Boltzmann equation in r²SCAN+rVV10 predicts that Ba2CdTe3 in Pnma (temperature: 600) has a r2SCAN BTE mode-averaged phonon linewidth normalized by frequency at 600 K of 5.02 %.